- ZrTiSi (#189): LDA density of states within about 0.2 eV of the Fermi level 0.697 states/eV per atom
- zinc-blende cadmium(II) sulfide: r²SCAN electronic permittivity 5.50, ionic permittivity 3.59, refractive index 2.34, birefringence 0.000, reflectance below the gap 0.162, electronic polarisability 7.27 Å³ per formula unit [measured: electronic permittivity = 5.27 (zincblende), refractive index = 2.5 (hawleyite, at 589 nm); CdS (P63mc): size of the birefringence = 0.018 (single crystal, at 650 nm)]